Compound, Symmetry, Functional, Result
SnAu2La, P63/mmc, r2SCAN, n(Sn 5s) per atom summed over filled states 1.5; DOS-weighted average of E − E_F over occupied Sn 5s states -7.21 eV; n(Sn 5p) per atom summed over filled states 3.0; DOS-weighted average of E − E_F over occupied Sn 5p states -2.54 eV
La2Cu2AsO2Se, P4mm, r2SCAN, n(Se 4p) per atom summed over filled states 4.8; DOS-weighted average of E − E_F over occupied Se 4p states -3.46 eV
chalcopyrite BeGeN2, -, r2SCAN, n(Ge 4s) per atom summed over filled states 0.9; mean energy of the filled germanium 4s states measured from the valence band edge -9.13 eV; n(Ge 4p) per atom summed over filled states 1.2; mean energy of the filled germanium 4p states measured from the valence band edge -4.00 eV; n(N 2p) per atom summed over filled states 4.3; mean energy of the filled nitrogen 2p states measured from the valence band edge -3.05 eV
Si2H6Se, P43212, r2SCAN+rVV10, n(Si 3p) per atom summed over filled states 2.4; mean energy of the filled silicon 3p states measured from the valence band edge -3.24 eV; n(H 1s) per atom summed over filled states 1.1; mean energy of the filled hydrogen 1s states measured from the valence band edge -3.93 eV; n(Se 4p) per atom summed over filled states 4.5; mean energy of the filled selenium 4p states measured from the valence band edge -1.64 eV
Sr2Pd6GaP, R-3m, r2SCAN, n(Pd 4d) per atom summed over filled states 9.4; DOS-weighted average of E − E_F over occupied Pd 4d states -2.79 eV; n(Ga 4s) per atom summed over filled states 1.2; DOS-weighted average of E − E_F over occupied Ga 4s states -6.92 eV; n(Ga 4p) per atom summed over filled states 2.4; DOS-weighted average of E − E_F over occupied Ga 4p states -2.62 eV
Sn2Sc2Y2N, I4/mmm, r2SCAN, n(Sn 5p) per atom summed over filled states 3.3; DOS-weighted average of E − E_F over occupied Sn 5p states -2.29 eV; n(N 2p) per atom summed over filled states 4.2; DOS-weighted average of E − E_F over occupied N 2p states -4.22 eV
Cu3Zr3C, Fd-3m, r2SCAN, n(Zr 4d) per atom summed over filled states 3.0; DOS-weighted average of E − E_F over occupied Zr 4d states -2.40 eV; n(Cu 3d) per atom summed over filled states 9.7; DOS-weighted average of E − E_F over occupied Cu 3d states -3.16 eV; n(C 2p) per atom summed over filled states 3.3; DOS-weighted average of E − E_F over occupied C 2p states -3.42 eV
Zn2InAsO6, C2/c, r2SCAN, n(Zn 3d) per atom summed over filled states 9.9; mean energy of the filled zinc 3d states measured from the valence band edge -4.21 eV; n(In 5s) per atom summed over filled states 0.5; mean energy of the filled indium 5s states measured from the valence band edge -5.14 eV; n(In 5p) per atom summed over filled states 0.7; mean energy of the filled indium 5p states measured from the valence band edge -3.61 eV
1:2 ordered perovskite barium cobalt tantalate, -, r2SCAN+U, n(O 2p) per atom summed over filled states 5.1; mean energy of the filled oxygen 2p states measured from the valence band edge -2.53 eV
La2RuAl3, P63/mmc, r2SCAN, n(La 5d) per atom summed over filled states 2.3; DOS-weighted average of E − E_F over occupied La 5d states -2.23 eV; n(La 4f) per atom summed over filled states 0.2; DOS-weighted average of E − E_F over occupied La 4f states -1.36 eV; n(Ru 4d) per atom summed over filled states 7.4; DOS-weighted average of E − E_F over occupied Ru 4d states -1.89 eV
ZnNi6B3, Cmc21, r2SCAN, n(Ni 3d) per atom summed over filled states 8.8; DOS-weighted average of E − E_F over occupied Ni 3d states -2.35 eV; n(Zn 3d) per atom summed over filled states 9.9; DOS-weighted average of E − E_F over occupied Zn 3d states -7.52 eV; n(B 2p) per atom summed over filled states 2.8; DOS-weighted average of E − E_F over occupied B 2p states -4.63 eV
PdTe4, Pmna, r2SCAN+rVV10, n(Pd 4d) per atom summed over filled states 9.1; DOS-weighted average of E − E_F over occupied Pd 4d states -4.04 eV; n(Te 5s) per atom summed over filled states 1.9; DOS-weighted average of E − E_F over occupied Te 5s states -11.43 eV; n(Te 5p) per atom summed over filled states 4.1; DOS-weighted average of E − E_F over occupied Te 5p states -3.13 eV
BaRu3Ge6, Cmcm, r2SCAN, n(Ge 4p) per atom summed over filled states 2.6; DOS-weighted average of E − E_F over occupied Ge 4p states -3.15 eV
ScYC, C2/m, r2SCAN+rVV10, n(Y 4d) per atom summed over filled states 1.9; n(Sc 3d) per atom summed over filled states 1.6; n(C 2p) per atom summed over filled states 3.5; DOS-weighted average of E − E_F over occupied C 2p states -2.24 eV
Pt8LaBaB2, P6/mmm, r2SCAN, n(Ba 5p) per atom summed over filled states 5.9; DOS-weighted average of E − E_F over occupied Ba 5p states -13.06 eV; n(La 5d) per atom summed over filled states 1.9; DOS-weighted average of E − E_F over occupied La 5d states -3.03 eV; n(La 4f) per atom summed over filled states 0.2; DOS-weighted average of E − E_F over occupied La 4f states -1.95 eV
LaNbO4, P2/c, r2SCAN, n(La 5d) per atom summed over filled states 1.1; mean energy of the filled lanthanum 5d states measured from the valence band edge -2.66 eV; n(La 4f) per atom summed over filled states 0.2; mean energy of the filled lanthanum 4f states measured from the valence band edge -1.67 eV; n(Nb 4d) per atom summed over filled states 2.5; mean energy of the filled niobium 4d states measured from the valence band edge -3.31 eV
PuPb3Li2S6, C2/m, r2SCAN, n(S 3p) per atom summed over filled states 4.7; mean energy of the filled sulfur 3p states measured from the valence band edge -2.22 eV
Y6P5F, C2/m, r2SCAN, n(Y 4d) per atom summed over filled states 2.0; DOS-weighted average of E − E_F over occupied Y 4d states -3.54 eV; n(P 3p) per atom summed over filled states 4.0; DOS-weighted average of E − E_F over occupied P 3p states -3.22 eV; n(F 2p) per atom summed over filled states 5.6; DOS-weighted average of E − E_F over occupied F 2p states -7.27 eV
Au2LaCa2, P21/m, r2SCAN, n(La 5d) per atom summed over filled states 2.6; DOS-weighted average of E − E_F over occupied La 5d states -1.87 eV; n(La 4f) per atom summed over filled states 0.1; DOS-weighted average of E − E_F over occupied La 4f states -2.35 eV; n(Au 5d) per atom summed over filled states 9.7; DOS-weighted average of E − E_F over occupied Au 5d states -4.97 eV
AlInMgO4, P4122, r2SCAN, n(O 2p) per atom summed over filled states 5.2; mean energy of the filled oxygen 2p states measured from the valence band edge -2.06 eV
Sr2Pd4AgIn3, P-4m2, r2SCAN, n(In 5p) per atom summed over filled states 2.2; DOS-weighted average of E − E_F over occupied In 5p states -2.45 eV
GaCuPtBa, R3m, r2SCAN, n(Ba 5p) per atom summed over filled states 6.0; DOS-weighted average of E − E_F over occupied Ba 5p states -14.05 eV; n(Pt 5d) per atom summed over filled states 9.2; DOS-weighted average of E − E_F over occupied Pt 5d states -3.42 eV; n(Cu 3d) per atom summed over filled states 9.8; DOS-weighted average of E − E_F over occupied Cu 3d states -3.06 eV
Fe6TmGe6, Immm, r2SCAN, n(Ge 4p) per atom summed over filled states 3.0; DOS-weighted average of E − E_F over occupied Ge 4p states -4.15 eV
SnZnPt, Pnma, r2SCAN, n(Pt 5d) per atom summed over filled states 9.2; DOS-weighted average of E − E_F over occupied Pt 5d states -3.76 eV; n(Zn 3d) per atom summed over filled states 10; DOS-weighted average of E − E_F over occupied Zn 3d states -7.34 eV; n(Sn 5s) per atom summed over filled states 1.5; DOS-weighted average of E − E_F over occupied Sn 5s states -7.73 eV
IrYBN, P4/nmm, r2SCAN, n(Y 4d) per atom summed over filled states 1.6; DOS-weighted average of E − E_F over occupied Y 4d states -3.91 eV; n(Ir 5d) per atom summed over filled states 7.9; DOS-weighted average of E − E_F over occupied Ir 5d states -3.64 eV; n(B 2p) per atom summed over filled states 2.2; DOS-weighted average of E − E_F over occupied B 2p states -5.26 eV
Sn2Ca3S7, P63, r2SCAN+rVV10, n(Sn 5s) per atom summed over filled states 1.1; mean energy of the filled tin 5s states measured from the valence band edge -7.73 eV; n(Sn 5p) per atom summed over filled states 2.0; n(S 3p) per atom summed over filled states 5.0; mean energy of the filled sulfur 3p states measured from the valence band edge -1.53 eV
PdMg7, R-3m, r2SCAN, n(Pd 4d) per atom summed over filled states 9.7; DOS-weighted average of E − E_F over occupied Pd 4d states -3.10 eV
La8RhIr3Au3, R-3m, r2SCAN, n(La 5d) per atom summed over filled states 2.0; DOS-weighted average of E − E_F over occupied La 5d states -2.43 eV; n(La 4f) per atom summed over filled states 0.2; DOS-weighted average of E − E_F over occupied La 4f states -2.30 eV; n(Rh 4d) per atom summed over filled states 8.4; DOS-weighted average of E − E_F over occupied Rh 4d states -2.69 eV
La2B3C2, P2/m, r2SCAN, n(La 5d) per atom summed over filled states 1.8; DOS-weighted average of E − E_F over occupied La 5d states -2.73 eV; n(La 4f) per atom summed over filled states 0.2; DOS-weighted average of E − E_F over occupied La 4f states -1.78 eV; n(B 2p) per atom summed over filled states 2.3; DOS-weighted average of E − E_F over occupied B 2p states -4.52 eV
Ga2PtRh3, Pmc21, r2SCAN, n(Rh 4d) per atom summed over filled states 8.3; DOS-weighted average of E − E_F over occupied Rh 4d states -2.48 eV; n(Pt 5d) per atom summed over filled states 8.9; DOS-weighted average of E − E_F over occupied Pt 5d states -3.59 eV; n(Ga 4s) per atom summed over filled states 1.1; DOS-weighted average of E − E_F over occupied Ga 4s states -7.41 eV
Pa2H5, Ibam, r2SCAN, n(Pa 6d) per atom summed over filled states 2.8; DOS-weighted average of E − E_F over occupied Pa 6d states -3.78 eV; n(Pa 5f) per atom summed over filled states 1.7; DOS-weighted average of E − E_F over occupied Pa 5f states -1.35 eV; n(H 1s) per atom summed over filled states 0.9; DOS-weighted average of E − E_F over occupied H 1s states -5.36 eV
Nb14InSn, Cmmm, r2SCAN, n(Nb 4d) per atom summed over filled states 4.2; DOS-weighted average of E − E_F over occupied Nb 4d states -1.71 eV; n(In 5s) per atom summed over filled states 1.0; DOS-weighted average of E − E_F over occupied In 5s states -6.50 eV; n(In 5p) per atom summed over filled states 2.3; DOS-weighted average of E − E_F over occupied In 5p states -2.70 eV